Formula & Space group & Theory & Remark & Result \\
\hline
In$_{3}$Ga$_{2}$P$_{2}$As$_{3}$ & R3m & MACE-MPA-0+D3(BJ) (machine-learned potential) & - & unit cell volume (hexagonal axes, 30 atoms) 758.9 Å³ \\
Zr2Co2In & P4/mbm & DFT (r2SCAN) & - & unit cell volume (Z = 2) 174.4 Å³ \\
TiNb$_{2}$CN$_{2}$ & P3m1 & DFT (r2SCAN) & - & unit cell volume (6 atoms) 63.25 Å³ \\
Mg$_{2}$SeS & P-4m2 & hybrid DFT (HSE06) & - & unit cell volume (4 atoms) 97.88 Å³; volume per atom 24.47 Å³ \\
CdZn$_{5}$O$_{6}$ & P3m1 & DFT (r2SCAN) & - & unit cell volume (12 atoms) 150.8 Å³ \\
orthorhombic SiS2 & Ibam & PET-MAD-S 1.6+D3(BJ) (machine-learned potential) & - & unit cell volume (Z = 4) 296.0 Å³; volume per atom 24.66 Å³ \\
Fe$_{3}$Si$_{2}$ & C2/m & DFT (r2SCAN) & - & unit cell volume 207.4 Å³; number of atoms in the cell 20 \\
Ba2LaBiO6 & Fm-3m & DFT-PBEsol & - & unit cell volume 680.9 Å³; number of atoms in the cell 40 \\
yttrium iron garnet (YIG) & - & BEEF-vdW & - & unit cell volume 1946 Å³; number of formula units Z 8; volume per atom 12.16 Å³ \\
Al$_{4}$NPAs$_{2}$ & P-4m2 & DFT (LDA) & - & unit cell volume (Z = 1) 143.6 Å³ \\
ThTeO5 & C2/c & DFT (r2SCAN) & - & unit cell volume (28 atoms) 415.2 Å³ \\
InAl$_{2}$NSb$_{2}$ & Cm & PET-OMat-S (machine-learned potential) & - & unit cell volume 283.9 Å³; number of formula units Z 2 \\
AgRuTaO$_{6}$ & P312 & DFT (r2SCAN) & - & unit cell volume 110.1 Å³; number of formula units Z 1; volume per atom 12.23 Å³ \\
V$_{2}$CoOs & P4/mmm & DFT-PBEsol & - & unit cell volume 50.55 Å³; number of atoms in the cell 4; volume per atom 12.64 Å³ \\
Tl$_{2}$PbCl$_{6}$ & P-3m1 & optB86b-vdW & doubtful: it relaxed to a cell whose proportions differ from the given one's by over 8% & unit cell volume 250.4 Å³; number of formula units Z 1 \\
CoPtNi$_{2}$N & P4/mmm & MACE-MPA-0 (machine-learned potential) & not the ground state & unit cell volume 54.28 Å³; number of atoms in the cell 5 \\